Computed values

BEEF-vdW run on FeAl2O4 (Fd-3m) finished: site-resolved spin magnetic moment of Fe = 3.21 Bohr magnetons
BLYP run on Heusler Fe₂VSn finished: site-resolved spin magnetic moment of Fe = 1.57 Bohr magnetons, site-resolved spin magnetic moment of V = 0.00 Bohr magnetons
BLYP run on DyFeO₃ (Pnma, orthorhombic) (remark: 4f moments left out) finished: site-resolved spin magnetic moment of Fe = 3.53 Bohr magnetons
r2SCANh run on ε-FeSi (P213) finished: site-resolved spin magnetic moment of Fe = 1.75 Bohr magnetons